- LaCeMo2O8 (I-4): r2SCAN+U shifted to the HSE06 gap long-wavelength limit of the optical refractive index n_∞ 2.19, electronic dielectric constant 4.78, refractive index at 589 nm 2.30, Δn (long-wavelength limit) 0.061, birefringence at 589 nm 0.047, absorption threshold for vertical transitions at α = 1 μm⁻¹ 1.85 eV
- Rb2U2O7 (rubidium diuranate) (P21/c): r2SCAN shifted to the HSE06 gap+SOC long-wavelength limit of the optical refractive index n_∞ 1.90, electronic dielectric constant 3.62, refractive index at 589 nm 1.96, Δn (long-wavelength limit) 0.066, birefringence at 589 nm 0.051, Abbe number (ν_d) 21
- CaSn4Se5 (Immm): r2SCAN shifted to the HSE06 gap+SOC long-wavelength limit of the optical refractive index n_∞ 5.01, electronic dielectric constant 25.1, refractive index at 589 nm 4.81, Δn (long-wavelength limit) 1.038, birefringence at 589 nm 0.426, absorption threshold for vertical transitions at α = 1 μm⁻¹ 0.37 eV
- Rb2TlSbF6 (R3): r2SCAN shifted to the HSE06 gap long-wavelength limit of the optical refractive index n_∞ 1.63, electronic dielectric constant 2.67, refractive index at 589 nm 1.66, Δn (long-wavelength limit) 0.024, birefringence at 589 nm 0.029, Abbe number (ν_d) 31
- Cs2CuCmCl6 (Fm-3m): r2SCAN+rVV10 shifted to the HSE06 gap long-wavelength limit of the optical refractive index n_∞ 1.76, electronic dielectric constant 3.11, refractive index at 589 nm 1.79, Abbe number (ν_d) 41, absorption threshold for vertical transitions at α = 1 μm⁻¹ 4.51 eV, calculated offset of the absorption onset above the band gap 0.27 eV
- Rb2Pb2Se2S (C2/m): r2SCAN shifted to the HSE06 gap+SOC long-wavelength limit of the optical refractive index n_∞ 2.61, electronic dielectric constant 6.80, refractive index at 589 nm 3.01, Δn (long-wavelength limit) 0.636, birefringence at 589 nm 1.156, absorption threshold for vertical transitions at α = 1 μm⁻¹ 1.52 eV
- C14H11N3O2 (P-1): r2SCAN+rVV10 shifted to the HSE06 gap long-wavelength limit of the optical refractive index n_∞ 1.81, electronic dielectric constant 3.28, refractive index at 589 nm 1.87, Δn (long-wavelength limit) 0.335, birefringence at 589 nm 0.374, Abbe number (ν_d) 16
- NbSeBr3 (P2/c): r2SCAN+rVV10 shifted to the HSE06 gap long-wavelength limit of the optical refractive index n_∞ 2.46, electronic dielectric constant 6.06, refractive index at 589 nm 2.75, Δn (long-wavelength limit) 0.324, birefringence at 589 nm 0.652, absorption threshold for vertical transitions at α = 1 μm⁻¹ 1.97 eV
- PbGa2I2Br2 (C2/m): r2SCAN+rVV10 shifted to the HSE06 gap long-wavelength limit of the optical refractive index n_∞ 2.45, electronic dielectric constant 6.03, refractive index at 589 nm 2.68, Δn (long-wavelength limit) 0.149, birefringence at 589 nm 0.213, Abbe number (ν_d) 7.6
- Ba4CaCu2V4F28 (C2): r2SCAN+U shifted to the HSE06 gap long-wavelength limit of the optical refractive index n_∞ 1.60, electronic dielectric constant 2.57, refractive index at 589 nm 1.63, Δn (long-wavelength limit) 0.014, birefringence at 589 nm 0.125, absorption threshold for vertical transitions at α = 1 μm⁻¹ 2.04 eV
- KHo(CO3)2 (C2/c): r2SCAN shifted to the HSE06 gap long-wavelength limit of the optical refractive index n_∞ 1.64, electronic dielectric constant 2.68, refractive index at 589 nm 1.65, Δn (long-wavelength limit) 0.123, birefringence at 589 nm 0.128, Abbe number (ν_d) 63
- NaCuZnF6 (P-31c): r2SCAN shifted to the HSE06 gap long-wavelength limit of the optical refractive index n_∞ 1.56, electronic dielectric constant 2.42, refractive index at 589 nm 1.59, Δn (long-wavelength limit) 0.063, birefringence at 589 nm 0.076, Abbe number (ν_d) 21
- BaScHS2 (P4/mmm): r2SCAN shifted to the HSE06 gap long-wavelength limit of the optical refractive index n_∞ 2.40, electronic dielectric constant 5.76, refractive index at 589 nm 2.61, Δn (long-wavelength limit) 0.301, birefringence at 589 nm 0.451, absorption threshold for vertical transitions at α = 1 μm⁻¹ 2.76 eV
- SrGa2B2O7 (Cmcm): r2SCAN shifted to the HSE06 gap long-wavelength limit of the optical refractive index n_∞ 1.70, electronic dielectric constant 2.88, refractive index at 589 nm 1.71, Δn (long-wavelength limit) 0.064, birefringence at 589 nm 0.066, Abbe number (ν_d) 62
- LuTiO3Br (C2/m): r2SCAN shifted to the HSE06 gap long-wavelength limit of the optical refractive index n_∞ 2.10, electronic dielectric constant 4.42, refractive index at 589 nm 2.16, Δn (long-wavelength limit) 0.078, birefringence at 589 nm 0.088, Abbe number (ν_d) 28
- Mn3B7O13F (R3c): r2SCAN+U shifted to the HSE06 gap long-wavelength limit of the optical refractive index n_∞ 1.65, electronic dielectric constant 2.72, refractive index at 589 nm 1.66, Δn (long-wavelength limit) 0.027, birefringence at 589 nm 0.028, Abbe number (ν_d) 75
- Rb2PbU3S8 (R3m): r2SCAN+rVV10 shifted to the HSE06 gap long-wavelength limit of the optical refractive index n_∞ 2.32, electronic dielectric constant 5.40, refractive index at 589 nm 2.89, Δn (long-wavelength limit) 0.445, birefringence at 589 nm 1.120, absorption threshold for vertical transitions at α = 1 μm⁻¹ 2.30 eV
- Rb6InP3 (P1): r2SCAN+rVV10 shifted to the HSE06 gap long-wavelength limit of the optical refractive index n_∞ 2.41, electronic dielectric constant 5.79, refractive index at 589 nm 3.04, Δn (long-wavelength limit) 0.334, birefringence at 589 nm 0.677, absorption threshold for vertical transitions at α = 1 μm⁻¹ 1.53 eV
- RuVCl6 (P31m): r2SCAN+U+rVV10 shifted to the HSE06 gap long-wavelength limit of the optical refractive index n_∞ 2.23, electronic dielectric constant 4.99, refractive index at 589 nm 2.70, Δn (long-wavelength limit) 0.593, birefringence at 589 nm 1.598, absorption threshold for vertical transitions at α = 1 μm⁻¹ 1.75 eV
- Cd2Sn2AsP3 (C2): r2SCAN+rVV10 shifted to the HSE06 gap long-wavelength limit of the optical refractive index n_∞ 3.26, electronic dielectric constant 10.6, refractive index at 589 nm 3.87, Δn (long-wavelength limit) 0.030, birefringence at 589 nm 0.069, absorption threshold for vertical transitions at α = 1 μm⁻¹ 1.10 eV
- ZnCoAs2O7 (P21/c): r2SCAN+U shifted to the HSE06 gap long-wavelength limit of the optical refractive index n_∞ 1.83, electronic dielectric constant 3.35, refractive index at 589 nm 1.86, Δn (long-wavelength limit) 0.046, birefringence at 589 nm 0.048, Abbe number (ν_d) 37
- NbI5 (niobium pentaiodide) (P-1): r2SCAN+rVV10 shifted to the HSE06 gap long-wavelength limit of the optical refractive index n_∞ 3.03, electronic dielectric constant 9.15, refractive index at 589 nm 2.76, Δn (long-wavelength limit) 0.405, birefringence at 589 nm 0.348, absorption threshold for vertical transitions at α = 1 μm⁻¹ 1.42 eV
- PrVO4 (P21/c): r2SCAN shifted to the HSE06 gap long-wavelength limit of the optical refractive index n_∞ 2.06, electronic dielectric constant 4.26, refractive index at 589 nm 2.11, Δn (long-wavelength limit) 0.124, birefringence at 589 nm 0.135, Abbe number (ν_d) 31
- zircon-type LuVO4 (I41/amd): r2SCAN shifted to the HSE06 gap long-wavelength limit of the optical refractive index n_∞ 2.08, electronic dielectric constant 4.31, refractive index at 589 nm 2.13, Δn (long-wavelength limit) 0.161, birefringence at 589 nm 0.175, Abbe number (ν_d) 28
- Li2Tl3Br5 (Immm): r2SCAN+rVV10 shifted to the HSE06 gap long-wavelength limit of the optical refractive index n_∞ 2.16, electronic dielectric constant 4.65, refractive index at 589 nm 2.26, Δn (long-wavelength limit) 0.044, birefringence at 589 nm 0.065, Abbe number (ν_d) 15
- Rb2U3RuO12 (R-3m): r2SCAN shifted to the HSE06 gap long-wavelength limit of the optical refractive index n_∞ 2.15, electronic dielectric constant 4.60, refractive index at 589 nm 2.32, Δn (long-wavelength limit) 0.111, birefringence at 589 nm 0.170, absorption threshold for vertical transitions at α = 1 μm⁻¹ 2.11 eV
- RbLiBe2Cl6 (R-3): r2SCAN+rVV10 shifted to the HSE06 gap long-wavelength limit of the optical refractive index n_∞ 1.59, electronic dielectric constant 2.53, refractive index at 589 nm 1.61, Δn (long-wavelength limit) 0.061, birefringence at 589 nm 0.065, Abbe number (ν_d) 53
- Sr2Ga2S5 (Pbca): r2SCAN shifted to the HSE06 gap long-wavelength limit of the optical refractive index n_∞ 2.23, electronic dielectric constant 4.97, refractive index at 589 nm 2.32, Δn (long-wavelength limit) 0.025, birefringence at 589 nm 0.026, Abbe number (ν_d) 19
- Sr3Ga2N4 (C2/c): r2SCAN shifted to the HSE06 gap long-wavelength limit of the optical refractive index n_∞ 2.34, electronic dielectric constant 5.48, refractive index at 589 nm 2.47, Δn (long-wavelength limit) 0.065, birefringence at 589 nm 0.070, absorption threshold for vertical transitions at α = 1 μm⁻¹ 2.85 eV
- C7H8O2S (P-1): r2SCAN+rVV10 shifted to the HSE06 gap long-wavelength limit of the optical refractive index n_∞ 1.82, electronic dielectric constant 3.33, refractive index at 589 nm 1.89, Δn (long-wavelength limit) 0.461, birefringence at 589 nm 0.559, Abbe number (ν_d) 15
- Sm2(Se2O5)2(SeO3) (P21/c): r2SCAN+rVV10 shifted to the HSE06 gap long-wavelength limit of the optical refractive index n_∞ 1.90, electronic dielectric constant 3.61, refractive index at 589 nm 1.94, Δn (long-wavelength limit) 0.116, birefringence at 589 nm 0.126, Abbe number (ν_d) 36
- Tl2ZnNiF6 (P4/mmm): r2SCAN+U shifted to the HSE06 gap long-wavelength limit of the optical refractive index n_∞ 1.83, electronic dielectric constant 3.35, refractive index at 589 nm 1.87, Δn (long-wavelength limit) 0.002, birefringence at 589 nm 0.003, Abbe number (ν_d) 34